Simulation summary

Q: What does r2SCAN+U give for AgCu3Co4O12 in Im-3?
A: The density of states at the Fermi energy is 0.53 per eV per atom, the γ_band is 25.2 mJ/(mol K²) and the theoretical density is 6.76 g/cc.

Task: estimate the r²SCAN result for Fe2GaMn in #123.
Answer: E_above_hull 30 meV atom⁻¹, E_coh 3.96 eV/atom, density of states at the Fermi energy 0.57 per eV per atom, γ_band 5.36 mJ/(mol K²) and theoretical density 7.78 g/cc

Q: What does r²SCAN give for GaMg4Zn in #166?
A: The E_above_hull is 99 meV atom⁻¹, the E_coh is 1.88 eV/atom, the density of states at the Fermi energy is 0.43 per eV per atom, the γ_band is 6.12 mJ/(mol K²) and the theoretical density is 2.90 g/cc.

Task: estimate the PBEsol+DMFT result for Co2HfIn in #225.
Answer: electronic specific heat coefficient 30.976 mJ/(mol K²)

Task: estimate the PBEsol+DMFT result for Co2Cu3Ni (11-20) in #156 (t_film = 3.7 Å).
Answer: electronic specific heat coefficient 187.74 mJ/(mol K²)

Q: What does PBEsol+DMFT give for PtRu in #123?
A: The electronic specific heat coefficient is 7.162 mJ/(mol K²).

Q: What does r²SCAN give for ordered Hf0.5Zr0.5Al in #38?
A: The E_above_hull is 33 meV atom⁻¹, the E_coh is 5.29 eV/atom, the density of states at the Fermi energy is 0.55 per eV per atom, the γ_band is 2.58 mJ/(mol K²), the theoretical density is 7.00 g/cc and the formation energy per atom including spin-orbit coupling is -0.485 eV/atom.

Task: estimate the r²SCAN result for MgPdZn2 in #59.
Answer: E_above_hull 36 meV atom⁻¹, E_coh 2.61 eV/atom, density of states at the Fermi energy 0.29 per eV per atom, γ_band 2.72 mJ/(mol K²) and theoretical density 7.28 g/cc

Task: estimate the r2SCAN, harmonic, at constant volume result for CNTi4 in #74.
Answer: CV(298 K) from r2SCAN harmonic phonons 114.6 J/(mol K)

Q: What does r2SCAN+rVV10 give for Al29.1Ta5.2Zr3O62.7 glass (remark: a learned potential made the glass)?
A: The vibrational entropy (300 K) is 1.77 k_B per atom and the E_ZPE is 85.9 meV atom⁻¹.

Task: estimate the r²SCAN result for Rh3Pt5 in P4/mmm.
Answer: E_above_hull 4 meV atom⁻¹, E_coh 5.62 eV/atom, density of states at the Fermi energy 1.24 per eV per atom, γ_band 23.44 mJ/(mol K²), theoretical density 18.01 g/cc and formation energy per atom including spin-orbit coupling -0.024 eV/atom

Q: What does r²SCAN give for Sr2Ni4Ga3 in Cmce?
A: The E_above_hull is 156 meV atom⁻¹, the E_coh is 3.66 eV/atom, the density of states at the Fermi energy is 0.52 per eV per atom, the γ_band is 10.98 mJ/(mol K²) and the theoretical density is 6.77 g/cc.

Task: estimate the r²SCAN result for O6RhScSr2 in #225.
Answer: E_above_hull 0.0 meV atom⁻¹, E_coh 5.59 eV/atom, density of states at the Fermi energy 0.30 per eV per atom, γ_band 7.0 mJ/(mol K²) and theoretical density 5.50 g/cc

Task: estimate the r2SCAN+U result for Fe8GaO16Zn3 in #6.
Answer: heat capacity at 50 K and constant volume 59 J/(mol K), heat capacity at 100 K and constant volume 199 J/(mol K), heat capacity at 200 K and constant volume 426 J/(mol K), heat capacity at 298 K and constant volume 543 J/(mol K), heat capacity at 600 K and constant volume 652 J/(mol K) and heat capacity at 1000 K and constant volume 680 J/(mol K)

Q: What does r²SCAN give for AgIn with Ni on 4 of 10 Ag sites and Zn on 4 of 10 In sites (remark: it fails the test of stability)?
A: The relative formation volume is -8.56 %, the formation energy is -0.0494 eV/atom and the energy above the convex hull of competing phases is 0.096 eV/atom.

Task: estimate the r2SCAN, harmonic, at constant volume result for C4GaTi3 in #221.
Answer: CV(298 K) from r2SCAN harmonic phonons 146.4 J/(mol K)

Q: What does PBEsol+DMFT give for Co2GaHf2Pt2Zn in #115 (at a pressure of 3 GPa)?
A: The electronic specific heat coefficient is 46.400 mJ/(mol K²).

Task: estimate the r²SCAN result for Ca2Ge3Mg3Zn3 in #189.
Answer: E_above_hull 19 meV atom⁻¹, E_coh 2.76 eV/atom, density of states at the Fermi energy 0.22 per eV per atom, γ_band 5.7 mJ/(mol K²) and theoretical density 4.18 g/cc

Task: estimate the PBEsol+DMFT result for Au2Ge2TiY in #156 (at the lattice parameters of YScAu2Ge2).
Answer: electronic specific heat coefficient 27.804 mJ/(mol K²)

Q: What does r2SCAN+rVV10 give for Ga30.3Ge8.1O61.6 glass (remark: a learned potential made the glass)?
A: The vibrational entropy (300 K) is 2.27 k_B per atom and the E_ZPE is 73.4 meV atom⁻¹.

Task: estimate the r2SCAN+rVV10, harmonic, at constant volume result for Hf3ZnO in Cmcm.
Answer: CV(298 K) from r2SCAN harmonic phonons 114.0 J/(mol K)

Task: estimate the r²SCAN result for CeGe3Os in #107.
Answer: E_above_hull 0.0 meV atom⁻¹, E_coh 5.27 eV/atom, density of states at the Fermi energy 0.56 per eV per atom, γ_band 6.60 mJ/(mol K²), theoretical density 9.22 g/cc and formation energy per atom including spin-orbit coupling -0.515 eV/atom

Q: What does r²SCAN give for Nb3Bi in Pm-3n?
A: The lowest zone-center optical phonon frequency (negative if imaginary) is 82.10 cm⁻¹, the directionally averaged linear coefficient of thermal expansion (CTE) at room temperature is 7.636 ppm/K, the Grüneisen parameter at room temperature is 1.856, the constant-pressure heat capacity (Cp) at room temperature is 97.36 J/(mol K) and the absolute entropy at 298.15 K is 136.56 J/(mol K).

Task: estimate the r2SCAN+rVV10 result for GeSiSbTe glass (atomic ratio Ge:Si:Sb:Te = 20:20:29:31) (remark: a learned potential made the glass).
Answer: vibrational entropy (300 K) 4.92 k_B per atom and E_ZPE 28.2 meV atom⁻¹

Task: estimate the r²SCAN result for Al3HfPdRh2Zr2 in #38.
Answer: E_above_hull 4 meV atom⁻¹, E_coh 5.72 eV/atom, density of states at the Fermi energy 0.47 per eV per atom, γ_band 9.90 mJ/(mol K²), theoretical density 8.09 g/cc and formation energy per atom including spin-orbit coupling -0.886 eV/atom

Q: What does PBEsol+DMFT give for NbO2 in Fmm2?
A: The electronic specific heat coefficient is 6.684 mJ/(mol K²).

Task: estimate the r²SCAN result for La2CuAg2 in Amm2.
Answer: E_above_hull 33 meV atom⁻¹, E_coh 3.72 eV/atom, density of states at the Fermi energy 0.64 per eV per atom, γ_band 7.55 mJ/(mol K²) and theoretical density 7.51 g/cc

Q: What does r²SCAN give for Co5Ir6V in #71?
A: The E_above_hull is 99 meV atom⁻¹, the E_coh is 6.01 eV/atom, the density of states at the Fermi energy is 0.76 per eV per atom, the γ_band is 21.5 mJ/(mol K²), the theoretical density is 16.2 g/cc and the formation energy per atom including spin-orbit coupling is -0.092 eV/atom.

Q: What does r2SCAN+rVV10 give for EuInNa2Sb2 in #26?
A: The E_above_hull is 58 meV atom⁻¹, the E_coh is 2.81 eV/atom, the density of states at the Fermi energy is 0.40 per eV per atom, the γ_band is 5.70 mJ/(mol K²), the theoretical density is 5.18 g/cc and the formation energy per atom including spin-orbit coupling is -0.666 eV/atom.

Task: estimate the r²SCAN result for BaIn9Pt2 in #191.
Answer: E_above_hull 99 meV atom⁻¹, E_coh 3.34 eV/atom, density of states at the Fermi energy 0.40 per eV per atom, γ_band 11.4 mJ/(mol K²), theoretical density 8.38 g/cc and formation energy per atom including spin-orbit coupling -0.413 eV/atom

Task: estimate the r²SCAN result for Ge2LaPt5 in #71.
Answer: E_above_hull 30 meV atom⁻¹, E_coh 5.79 eV/atom, density of states at the Fermi energy 0.45 per eV per atom, γ_band 8.40 mJ/(mol K²), theoretical density 14.7 g/cc and formation energy per atom including spin-orbit coupling -0.741 eV/atom

Q: What does PBEsol+DMFT give for LiO6RuSr2 in #87?
A: The electronic specific heat coefficient is 19.61 mJ/(mol K²).